Calculated properties

Hg$_2$Cs$_3$Br$_5$Cl$_2$ in I4/mmm
functional: r2SCAN+rVV10
distance to the next valence band: 0.00 eV

Sn$_3$AuPd$_{12}$ in P4/mmm
functional: HSE06 hybrid DFT
remark: doubtful: it includes the strain energy of another functional's geometry
energy of formation: -0.5 eV per atom

Hf2NbO6 in P21/c
functional: r2SCAN meta-GGA
energy of formation: -3.4 eV per atom

Al$_5$Ti in Cmmm, V$_{Al}^{×}$ defect (site 1 of 3), 36-atom supercell
functional: HSE06 hybrid DFT
density of states within about 0.4 eV of the Fermi level: 0.468 states/eV per atom

InFeF$_6$ in R$\bar{3}$
functional: r2SCAN+U
elastic constant (C11): 52.3 GPa
elastic constant (C12): -15.3 GPa
elastic constant (C13): 24.0 GPa
elastic constant (C33): 86.4 GPa
elastic constant (C44): 49.0 GPa
elastic constant (C14): -23.3 GPa

C$_2$H$_6$Cl$_5$SeTa in Cmc2$_1$, (001)-plane biaxial strain: +1%
functional: r2SCANh
calculated smallest direct gap: 3.260 eV

Ca2ZnPtO6 in P21/c
functional: r2SCAN meta-GGA
net moment: 0.2 μB per atom

WNb$_5$Li$_6$OF$_{35}$ in P1
functional: optB86b-vdW
volume: 12 Å³ per atom